NbHTeS [R3m] | r²SCAN+rVV10 | monolayer strain on release from the crystal 0.0 % | stacking period per layer in the parent crystal 6.73 Å | shortest interlayer contact distance d_min 3.75 Å
Rh2AsTe [P4mm] | r²SCAN+rVV10 | monolayer strain on release from the crystal 0.0 % | stacking period per layer in the parent crystal 5.53 Å | shortest interlayer contact distance d_min 3.78 Å